DFT results

SrAs2O6 (No. 193) by r2SCAN meta-GGA -> net magnetic moment μ 0.00 μB/atom
Al3CuCo3Ir (No. 99) by DFT (PBEsol) -> net magnetic moment μ 0.44 μB/atom
anatase TiO2 by HSE06 hybrid DFT -> net magnetic moment μ 0.00 μB/atom
Be6SiCl4F12 (No. 217) by r2SCAN meta-GGA -> net magnetic moment μ 0.00 μB/atom
Al15ZrTb4 (No. 166) by r2SCAN meta-GGA (remark: 4f moments left out) -> net magnetic moment μ 0.00 μB/atom
UTl2NaI8 (No. 10) by r2SCAN+U -> net magnetic moment μ 0.00 μB/atom
Ag2PbCuF8 (P-1) by r2SCAN meta-GGA -> net magnetic moment μ 0.00 μB/atom
MnYSi (No. 62) by r2SCAN meta-GGA -> net magnetic moment μ 0.00 μB/atom